First-principles data

- Ti-Au-Zn-Al compound TiAuZnAl (Pmmm, #47), cell parameters taken from TiAuZnGa: GGA-PBEsol lowest zone-center optical phonon frequency (negative if imaginary) 94.65 cm^-1
- barium yttrium fluoride BaYF5 (P4/mmm, #123), ε_biax = -1.5% in the (001) plane: r2SCAN meta-GGA lowest zone-center optical phonon frequency (negative if imaginary) 94.63 cm^-1, ⟨ε_∞⟩ 2.559, zero-frequency electronic refractive index (directional average) 1.600, birefringence Δn (n_e − n_o) -0.022
- Hf-Pd-In compound HfPd2In (P4/mmm, #123), ε_biax = +1.6% in the (001) plane: r2SCAN meta-GGA lowest zone-center optical phonon frequency (negative if imaginary) 81.72 cm^-1
- Ta-Cr-Os compound Ta2CrOs (P4/mmm, #123): HISS lowest zone-center optical phonon frequency (negative if imaginary) 109.2 cm^-1